| crystal | symmetry | case | functional | remark | result |
|---|---|---|---|---|---|
| P-6m2 WN(0001) on C2/c ZrMo2O8(20-1) | - | - | r2SCAN+rVV10 | - | shortest distance across the interface 1.90 angstrom; interface dipole Δ 0.0436 eV |
| Y₂RhPd | Fm3̄m | - | MS2 | - | E_f -0.80 eV atom⁻¹ |
| Hf₂ZrNi₄As₄ | Pm | at 600 K | DFT (r2SCAN) | metallic, and in good metals electrons carry most of the heat; the lattice part leaves out scattering by electrons, so may be too high | lattice contribution to the thermal conductivity 2.1 W m⁻¹ K⁻¹; kL (no isotope scattering) 2.1 W m⁻¹ K⁻¹; κph with boundary scattering for 100 nm grains 1.7 W m⁻¹ K⁻¹; phonon thermal diffusivity 0.83 mm²/s; isochoric volumetric heat capacity 2.56 MJ/(m³ K); heat-capacity-weighted anharmonic phonon linewidth as a percentage of frequency 2.8 |
| La₅Si₂B₈ | P4/mbm | - | DFT (r2SCAN) | - | first-neighbor distance r(B–B) 1.81 angstrom; first-neighbor distance r(Si–Si) 2.32 angstrom; shortest La–B distance 2.81 angstrom; shortest La–Si distance 3.03 angstrom |
| Na2Al2SnS6 | C2/m | - | DFT (r2SCAN) | - | Bader volume averaged over Na sites 9.5 Å3; Bader volume averaged over Al sites 4.7 Å3; Bader volume averaged over Sn sites 14.0 Å3; Bader volume averaged over S sites 30.1 Å3 |
| Cs₂Na₃H₅ | C2/m | - | DFT (r2SCAN) | - | effective electron mass in the b direction 0.50 mₑ; electron effective mass in a direction tilted 4 degrees from the perpendicular to the ab plane 0.55 mₑ; electron effective mass at 4° from the a axis 0.73 mₑ |
| Li₇Co₃Mn₂O₁₂ | C2/m | - | r2SCAN+U | - | saturation magnetization 0.36 T |
| TaSbSe₄ | C2/m | - | r2SCAN+rVV10 | - | electronic density of states N(EF) with SO coupling 0.17 per eV per atom |
| ReO₃Cl | P2₁/c | - | r2SCAN+rVV10 | - | main component Vzz of the EFG tensor at Re -6.12 ×10²¹ V/m²; asymmetry parameter η of the Re EFG tensor 0.72; magnitude of the Re quadrupole coupling constant 287 MHz; highest ν_NQR(Re) 79.6 MHz; main component Vzz of the EFG tensor at Cl 17.2 ×10²¹ V/m²; asymmetry parameter η of the Cl EFG tensor 0.03 |
| Sc3Ni6Zn2 | Im-3m | - | DFT (r2SCAN) | - | modulus of elasticity in shear 63.2 GPa; Young's modulus (Y) 162 GPa; Poisson ratio 0.28; density 6.59 g/cm3; B 124 GPa; universal anisotropy index (5G_V/GR + KV/KR − 6) 0.48 |
| Cs₂LiAuCl₆ | I4/mmm | - | r2SCAN+rVV10 | - | in-plane electron effective mass m*ab 3.2 mₑ; effective mass of electrons along the crystallographic c axis 7.9 mₑ |
| W₂(PO₄)₃ | R3̄ | - | r2SCAN+U | - | energy above the convex hull 6 meV atom⁻¹; density 4.59 g/cm3 |
| Cs₃MnZr₇Cl₂₀ | R3̄c | - | r2SCAN+rVV10 shifted to the HSE06 gap | - | calculated excess of the optical onset over the energy gap 0.64 eV; lowest photon energy with direct absorption coefficient α_dir ≥ 10 μm⁻¹ 3.39 eV; 589 nm absorption coefficient due to k-conserving transitions 0.22 per μm; theoretical maximum power conversion efficiency of a 0.5 μm thick solar cell from direct absorption 9.4 % |
| ZnAl₂SnAs₄ | I4̄2m | - | hybrid DFT (HSE06) | - | volume 24.2 Å^3/atom |
| YSc₂As₃ | Immm | - | DFT (r2SCAN) | - | DOS(EF) 0.099 per eV per atom |
| Cs₂SeI₄ | I4/mmm | -1.5% biaxial strain in the (001) plane | DFT (r2SCAN) | - | lowest ω_opt(Γ) (< 0 if imaginary) 14.08 1/cm; average ε∞ 3.678; directionally averaged long-wavelength refractive index 1.918 |
| GaAl₂N₃ | Cm | Alᵢ defect, in the growth that favours it most | r2SCAN with HSE06 band edges | further charges may be stable | E_form at the VBM (q = +3) -0.23 eV |
| Mg₂Ga₂S₅ | P3̄m1 | - | r2SCAN+rVV10 shifted to the HSE06 gap | - | calculated excess of the optical onset over the energy gap 0.73 eV; lowest photon energy with direct absorption coefficient α_dir ≥ 10 μm⁻¹ 4.17 eV; 589 nm absorption coefficient due to k-conserving transitions 0.00 per μm; theoretical maximum power conversion efficiency of a 0.5 μm thick solar cell from direct absorption 6.4 % |
| cuprous chromite (11̄02) [R3̄m] on a titanium dioxide (100) [P4₂/mnm] substrate | - | - | r2SCAN+rVV10 with HSE06 band edges | - | Ev(CuCrO₂) - Ev(TiO₂) 1.55 eV; Ec(CuCrO₂) - Ec(TiO₂) 1.44 eV |
| Nd₃TaO₇ | Cmcm | - | DFT (r2SCAN) | - | modulus of elasticity in shear 86.3 GPa; Young's modulus (Y) 220 GPa; Poisson ratio 0.27; density 7.53 g/cm3; B 161 GPa; universal anisotropy index (5G_V/GR + KV/KR − 6) 0.09 |
| La4Pd10In21 | C2/m | - | DFT (r2SCAN) | - | modulus of elasticity in shear 39.5 GPa; Young's modulus (Y) 103 GPa; Poisson ratio 0.30; density 8.79 g/cm3; B 87.0 GPa; universal anisotropy index (5G_V/GR + KV/KR − 6) 0.27 |
| kesterite Cu₂ZnSiTe₄ | - | Hᵢ defect | r2SCAN+rVV10, against HSE06's band edges | - | donor ionization energy 0.94 eV; defect acceptor level above the valence band edge 0.33 eV; depth of the defect's deepest level from the nearer band edge 0.33 eV; formation energy of interstitial H⁺ with the Fermi level at the valence band maximum 1.50 eV |
| TlBi₄F₁₃ | I4̄ | - | r2SCAN shifted to the HSE06 gap + spin-orbit coupling | - | lowest photon energy with direct absorption coefficient α_dir ≥ 1 μm⁻¹ 4.75 eV; calculated excess of the optical onset over the energy gap 0.08 eV; lowest photon energy with direct absorption coefficient α_dir ≥ 10 μm⁻¹ 5.78 eV; 589 nm absorption coefficient due to k-conserving transitions 0.00 per μm; theoretical maximum power conversion efficiency of a 0.5 μm thick solar cell from direct absorption 0.0 % |
| SrPd₂In | Pnma | - | r2SCAN+rVV10 | - | total magnetic moment per atom 0.00 μB/atom |
| P42/mnm TiO2(100) on P42/mnm RuO2(100) | - | - | r2SCAN+rVV10 | an idealized interface; this method failed its lab check | inverse interfacial capacitance density in the optical limit 0.3 m²/F; excess equivalent oxide thickness Δteq at fixed ionic positions 0.1 angstrom |
| MgCd₄Te₅ | R3m | - | r2SCAN + spin-orbit coupling | - | intrinsic conductivity per unit relaxation time (σ/τ) at T = 600 K 3.1e-05 ×10¹⁸ per Ω m s; intrinsic conductivity per unit relaxation time (σ/τ) at T = 900 K 0.0026 ×10¹⁸ per Ω m s |
| Ba₂In₅P₅(100) slab | Pnma | terminated by Ba over Ba and P | r2SCAN+rVV10 | - | specific surface energy 0.77 J/m² |
| KBS₂O₈ | P4/ncc | - | r2SCAN shifted to the HSE06 gap | - | long-wavelength refractive index 1.57; electronic contribution to the dielectric constant 2.47; n at 589 nm 1.58; Δn(λ → ∞) 0.014; birefringence Δn at 589 nm 0.014; Abbe number (νd) 91 |
| NiCr₃Ru₄(BO₃)₈ | P1̄ | - | DFT (r2SCAN) | the magnetic order is undecided | total magnetic moment per atom 0.00 μB/atom |
| Y₆Pd₂In | Immm | - | DFT (r2SCAN) | - | Y 4d projected DOS at the Fermi level (states/eV per Y atom) 0.74; Pd 4d projected DOS at the Fermi level (states/eV per Pd atom) 0.084; In 5s projected DOS at the Fermi level (states/eV per In atom) 0.025; In 5p projected DOS at the Fermi level (states/eV per In atom) 0.25 |
| Ba6ZrO8 | Fm-3m | - | Boltzmann equation in r2SCAN | - | coherence fraction κC/(κP + κC) at 300 K from r2SCAN BTE calculations 21.32 %; highest-to-lowest directional ratio of lattice thermal conductivity κl at 300 K obtained by solving the BTE with r2SCAN force constants 1.00; smallest eigenvalue of the κL tensor at 300 K (r2SCAN-BTE) 1.81 W m⁻¹ K⁻¹; average relative linewidth ⟨Γ/ω⟩ at 300 K from the r2SCAN phonon Boltzmann equation 6.31 %; average κL at 300 K (BTE, r2SCAN) 1.81 W m⁻¹ K⁻¹; r2SCAN orientationally averaged lattice thermal conductivity κ_lat for 20 nm grains at 300 K 1.21 W m⁻¹ K⁻¹ |
| C₁₇H₁₆ClNO₂ | P1̄ | - | r2SCAN+rVV10 shifted to the HSE06 gap | - | refractive index at 23° from [001] at a wavelength of 589 nm 1.70; index of refraction at 589 nm along a principal axis tilted 37° from b 1.80; refractive index n at 32° from [100] (λ = 589 nm) 1.97 |